First-principles data

Mg10Ag3Au3 (space group P-62m) by r2SCAN -> unscreened plasma energy of free electrons 5.18 eV, least unscreened plasma energy over polarisations 4.74 eV, lowest plasmon 9.31 eV, plasmonic quality −ε1/ε2 at 633 nm 1.8, sunlight absorbed by an opaque piece 16 %, daylight through a 10 nm film 26 %
Na₂CaPuCl₈ (space group P2/m) by r²SCAN+rVV10 -> energy above hull 39 meV/atom, cohesive energy 3.83 eV/atom, density 3.12 g/cm³, formation energy with spin-orbit coupling -2.283 eV/atom
AlN (space group P4₂/mnm), Al-site Cr (Cr_Al) by r²SCAN with HSE06 band edges -> zero phonon line (hole capture at charge 0) 2.88 eV, relaxation energy (hole capture at charge 0) 0.81 eV, mean phonon energy (hole capture at charge 0) 81 meV, lower bound on the Huang Rhys factor (hole capture at charge 0) 10.0, classical barrier to nonradiative capture (hole capture at charge 0) 1.32 eV, emission peak if radiative (hole capture at charge 0) 2.07 eV
Y4CSe (space group P2/m) by r2SCAN -> plasma frequency 1.48 eV, rms Fermi velocity 2.09 ×10⁵ m/s, resistivity times mean free path 50.4 ×10⁻¹⁶ Ω m², lowest plasma frequency 1.15 eV, highest plasma frequency 1.69 eV, resistivity times mean free path along best axis 39.4 ×10⁻¹⁶ Ω m²
CdHg3Zn4Te8 (space group Pmm2), neutral Te vacancy (next to 1 Cd, 2 Hg and 1 Zn), 32-atom cell, from the pure elements by r²SCAN+SOC (remark: doubtful: it includes the strain energy of another functional's geometry) -> defect formation energy 2.2 eV
Li₆OsN₄ (space group P4₂/nmc) by r2SCAN -> theoretical band gap 0.4 eV
Ba₄AuN (space group Cmcm) by r2SCAN -> wavelength (dip in reflectance) 610 nm, reflectance (dip in reflectance) 22 %
SrSiTeO₆ (space group P312) by HSE06 -> theoretical band gap 5.5 eV
Bi₃Se₄ (space group C2/m) by r²SCAN+rVV10 -> plasma frequency 2.79 eV, rms Fermi velocity 5.51 ×10⁵ m/s, resistivity times mean free path 36.4 ×10⁻¹⁶ Ω m², lowest plasma frequency 1.45 eV, highest plasma frequency 3.27 eV, resistivity times mean free path along best axis 26.2 ×10⁻¹⁶ Ω m²
PrIrGe (space group P4/nmm) by r2SCAN -> density 10.46 g/cm³, states at Fermi level 0.38 per eV per atom
YScCu₂ (space group P4/mmm) by r2SCAN -> colour CIELAB (L*) 71, colour CIELAB (a*) -4, colour CIELAB (b*) 10, colour CIELAB (C*) 11
Ba₂TcO₄ (space group I4/mmm) by r2SCAN -> quadrupole coupling size (Tc) 15.8 MHz, highest NQR line (Tc) 2.64 MHz
Se5S (space group C2/c), temperature: 600, bands: hse06, carriers: electrons, doping: 19 by phonons at Γ and the response to a field (r²SCAN+rVV10) -> static permittivity, as AMSET was given it 8.5, polar phonon's effective energy 13 meV
Cr₃(PO₄)₂ (space group P1̄) by r²SCAN+U -> energy above hull 40 meV/atom, density 3.71 g/cm³
V₂NiCu (space group Pm) by r2SCAN -> largest atomic moment 0.89 μB, magnetisation 0.02 T, size of the spin polarisation at Fermi level 4 %
LuScCF2 (space group C2/m) by BEEF-vdW -> bulk modulus 57 GPa